Computed values

Crystal, Symmetry, Method, Ferroelectric switching barrier (upper bound) [meV atom⁻¹], Upper bound on the polar well depth [meV atom⁻¹], Upper limit on the intrinsic ferroelectric switching field E_sw [MV/cm], Nonpolar reference energy per atom above the polar state [meV atom⁻¹]
BaAgB9O15, No. 161, DFT-r2SCAN, 3.6, 3.6, 7.4, 3.6